DFT results

LiLuTe2 (space group P-3m1, #164), temperature: 600, bands: hse06, doping: 20
functional: Boltzmann transport at a constant relaxation time (r2SCAN's bands fitted to HSE06's, with spin-orbit coupling)
Seebeck coefficient with 10²⁰ holes per cm³ at 600 K from the bands alone: 169 μV/K
conductivity mass with 10²⁰ holes per cm³ at 600 K: 0.48 mₑ
complexity factor with 10²⁰ holes per cm³ at 600 K: 2.1
peak power factor with holes at 600 K for 10 fs: 17.9 μW/(cm K²)
peak power factor with holes at 600 K for 10 fs along the best axis: 21.1 μW/(cm K²)
ratio of the best axis's peak power factor with holes at 600 K to the worst axis's at that doping: 1.8

Li4SrN2 (space group I41/amd, #141), temperature: 600, bands: hse06, doping: 20
functional: Boltzmann transport at a constant relaxation time (r2SCAN's bands fitted to HSE06's, with spin-orbit coupling)
Seebeck coefficient with 10²⁰ holes per cm³ at 600 K from the bands alone: 369 μV/K
conductivity mass with 10²⁰ holes per cm³ at 600 K: 5.62 mₑ
complexity factor with 10²⁰ holes per cm³ at 600 K: 0.6
peak power factor with holes at 600 K for 10 fs: 14.2 μW/(cm K²)
peak power factor with holes at 600 K for 10 fs along the best axis: 18.9 μW/(cm K²)
ratio of the best axis's peak power factor with holes at 600 K to the worst axis's at that doping: 2.9